Simulation summary

Calculations on ReLaBa$_2$O$_6$ [Fm$\bar{3}$m] with r2SCAN yield a ΔE$_f$ of -2.81 eV/atom.

With r²SCAN+rVV10, we obtain for C9H14CdKN3O10 [P-1] a ΔE$_f$ of -0.79 eV/atom.

With r²SCAN+U, we obtain for NiSiO$_4$ [C2/m] a ΔE$_f$ of -1.96 eV/atom.

Calculations on SbAsSe$_3$ [P2$_1$/m] with r²SCAN+rVV10 yield a ΔE$_f$ of -0.11 eV/atom.

With r²SCAN+D3(BJ)-ATM, we obtain for TaLa$_2$NaS$_6$ [R3] (remark: doubtful: it includes the strain energy of another functional's geometry) a ΔE$_f$ of -1.89 eV/atom.

Calculations on marcasite-type RuAs2 [Pnnm] with HSE06 yield a ΔE$_f$ of -0.59 eV/atom.

With r²SCAN+D3(BJ), we obtain for AlGa$_2$In$_2$As$_3$P$_2$ [Cm] a ΔE$_f$ of -0.45 eV/atom.

Calculations on Ag7Pb [Fm-3m] with WC yield a ΔE$_f$ of 0.07 eV/atom.

Calculations on Ge$_4$SeTe$_3$ [Cm] with SCAN (remark: doubtful: it includes the strain energy of another functional's geometry) yield a ΔE$_f$ of -0.07 eV/atom.

With r2SCAN, we obtain for WSc$_6$Sb$_2$ [P$\bar{6}$2m] a ΔE$_f$ of -0.57 eV/atom.

With r²SCAN+rVV10, we obtain for Hf$_3$P$_4$ [R$\bar{3}$m] a ΔE$_f$ of -1.12 eV/atom.

With r2SCAN, we obtain for Sr$_3$Ba$_2$Ge$_4$ [P2$_1$/c] a ΔE$_f$ of -0.68 eV/atom.

Calculations on KVBr4Cl2 [I-4m2] with PBEsol yield a ΔE$_f$ of -1.14 eV/atom.

Calculations on LiMg$_2$ [C2/c] with PBEsol yield a ΔE$_f$ of -0.03 eV/atom.

Calculations on Ac$_3$O$_4$I [P4/mmm] with r2SCAN yield a ΔE$_f$ of -3.41 eV/atom.

Calculations on AlNa$_2$F$_5$ [Cmcm] with r2SCAN yield a ΔE$_f$ of -3.44 eV/atom.

Calculations on Zn$_3$HgBe$_3$Se$_7$ [R3m] with HSE06 yield a ΔE$_f$ of -0.75 eV/atom.

With r²SCAN+rVV10, we obtain for MoCr$_4$Ta$_5$ [P4/mmm] a ΔE$_f$ of 0.04 eV/atom.

Calculations on Li2Ti3VN6 [Pm] with r2SCAN yield a ΔE$_f$ of -1.47 eV/atom.

With r²SCAN+rVV10, we obtain for Be$_3$MgTe$_4$ [I$\bar{4}$2m] a ΔE$_f$ of -0.55 eV/atom.

Calculations on GaO [P6$_3$mc] with r2SCAN yield a ΔE$_f$ of -1.09 eV/atom.

Calculations on SnZrGe [Cmcm] with r2SCAN yield a ΔE$_f$ of -0.48 eV/atom.

With r²SCAN+rVV10, we obtain for SnPdBaSb [Cmcm] a ΔE$_f$ of -0.87 eV/atom.

Calculations on Zn$_2$Au$_7$Ag$_3$ [P2/m] with r2SCAN yield a ΔE$_f$ of -0.06 eV/atom.